## Co4 Pd1 Rh1 [F-43m, no. 216]
r2SCAN results
modulus of elasticity in shear: 82.5 GPa
E: 219 GPa
Poisson's ratio ν: 0.33
density ρ: 10.1 g/cm3
bulk modulus: 209 GPa
elastic anisotropy (universal index): 0.07